Q: What does r2SCAN+rVV10 give for the hexagonal Si3N4(0001)/Cd2GeAs4(100) interface?
A: The work of separation W_sep is 1.72 J/m^2, the shortest interfacial contact distance is 1.89 angstrom and the interface dipole is 0.32 eV.